Computed values

PdScHo (space group Pnma) | r2SCAN | Fermi velocity 2.18 10⁵ m/s